Computed values

HgMg$_3$S$_4$ in Cmmm by r2SCAN => volume of the unit cell (16 atoms) 297.9 Å³
MoS$_2$Se$_4$Te$_2$W$_3$ in Pm by PET-OMat-S+D3(BJ) (machine-learned potential) => unit-cell volume 245.9 Å³, number of formula units Z 1
HfZrSi2C4 in Cm by r2SCAN+rVV10 => unit cell volume (32 atoms) 407.2 Å³
HfO$_6$SnSr$_2$ in Fm-3m by PBE => unit cell volume 560.5 Å³, number of formula units Z 4
LaPtYZn in Amm2 by r2SCAN+SOC => cell volume V 196.0 Å³, number of formula units Z 2
CuHf$_2$Ni in Amm2 by PBEsol => unit-cell volume (8 atoms) 129.0 Å³, volume per atom 16.12 Å³
Zr3P4 in I-43d by r2SCAN => unit cell volume 491.4 Å³, number of formula units Z 4, volume per atom 17.55 Å³
Cd$_2$IrK$_3$O$_6$ in C2/m by r2SCAN => conventional cell volume (Z = 2) 345.8 Å³
Al$_5$As$_4$InSb$_2$ in Pm by r2SCAN => unit cell volume (12 atoms) 310.3 Å³, volume per atom 25.86 Å³
Ga$_2$NNi$_6$ in Fm-3m by MACE-MPA-0 (machine-learned potential) => unit cell volume 397.9 Å³, number of atoms in the cell 36
Al$_2$InSb$_3$ in Imm2 by LDA => unit cell volume (Z = 2) 360.1 Å³
pseudobrookite magnesium dititanate by r2SCANh => conventional cell volume 360.0 Å³, number of atoms in the cell 32
AgCdCu in I4mm by r2SCAN+SOC => unit cell volume 97.22 Å³, number of formula units Z 2
γ-copper iodide in F-43m by r2SCAN+D4 => volume of the conventional unit cell (8 atoms) 215.2 Å³, volume per atom 26.90 Å³
rhombohedral tungsten disulphide by GFN1-xTB (tight binding) (remark: doubtful: it relaxed to a cell whose proportions differ from the given one's by over 8%) => conventional cell volume (hexagonal axes) 152.5 Å³, number of atoms in the cell 9
Ge$_2$Pb$_5$Sn in R3m by MS2 => unit-cell volume (hexagonal axes) 845.7 Å³, number of formula units Z 3, volume per atom 35.24 Å³
epsilon-iron monosilicide in P2$_1$3 by LDA => unit cell volume 83.36 Å³, number of atoms in the cell 8, volume per atom 10.42 Å³
perovskite barium zirconium sulfide in Pnma by SCAN => volume of the conventional unit cell (Z = 4) 501.8 Å³
Al$_3$Os$_2$ in I4/mmm by PBEsol => cell volume V 136.2 Å³, number of formula units Z 2
Rb$_2$S$_4$SbY in R-3m by vdW-DF3-opt2 => unit cell volume (hexagonal axes, Z = 3) 647.0 Å³
Cs3OI in Pm-3m by PBEsol => unit cell volume (Z = 1) 196.0 Å³, volume per atom 39.20 Å³
YInAl2N4 in C2/m by PET-OMat-S (machine-learned potential) => cell volume 177.5 Å³, number of formula units Z 2
AlO$_8$RbSe$_2$ in P-1 by r2SCAN => volume of the conventional unit cell (Z = 1) 186.6 Å³, volume per atom 15.55 Å³
TaNbNi6 in Pmm2 by r2SCAN => conventional cell volume 96.08 Å³, number of formula units Z 1, volume per atom 12.01 Å³